Calculated properties

With r²SCAN + SOC, we obtain for Cs$_2$HfSc$_2$Se$_6$ (C2/m) a r2SCAN gap with the coupling of 1.37 eV.

Calculations on C$_{12}$H$_{14}$N$_2$O$_3$ (P$\bar{1}$) with r²SCAN + SOC yield a r2SCAN gap with the coupling of 2.01 eV.

With r²SCAN + SOC, we obtain for AgI$_4$Sc (P2/m) a r2SCAN gap with the coupling of 1.07 eV.

With r²SCAN + SOC, we obtain for B$_2$Mg$_5$O$_{10}$Ti (Pmc2$_1$) a r2SCAN gap with the coupling of 0.87 eV.

Calculations on BiF$_8$H$_2$Na (P$\bar{1}$) with r²SCAN + SOC yield a r2SCAN gap with the coupling of 3.71 eV.